First-principles data

Calculations on rhombohedral Pt₃NiSe₈ (R3̄m) with r2SCAN+D3(BJ) yield a volume of 21.7 Å³/atom.
With r2SCAN+U, we obtain for triclinic AuCrTiMoO₆ (P1) a volume of 14.6 Å³/atom.